DFT results

| crystal | space group | method | result |
|---|---|---|---|
| ZrSiSb | #129 | r²SCAN | cell volume V 122.3 Å³; number of atoms in the cell 6 |
| LaGe2NbO6 | #38 | SevenNet-0+D3(BJ) (machine-learned potential) | cell volume V 342.1 Å³; number of formula units Z 2 |
| CeDyN2 | R-3m | r²SCAN | cell volume V (hexagonal axes) 185.4 Å³; number of formula units Z 3 |
| Al2Sc3Y2N7 | #44 | PET-MAD-S 1.6+D3(BJ) (machine-learned potential) | cell volume V (28 atoms) 318.8 Å³ |
| MnBaF4 | #36 | HSEsol | cell volume V 372.7 Å³; number of atoms in the cell 24; volume per atom 15.53 Å³ |
| CdI | #194 | HSE06+D3 | cell volume V 284.6 Å³; number of formula units Z 4 |
| AlBiO3 | #63 | HSE | cell volume V (20 atoms) 254.0 Å³; volume per atom 12.70 Å³ |
| Al2In2NSb3 | #25 | r²SCAN | cell volume V (8 atoms) 207.1 Å³ |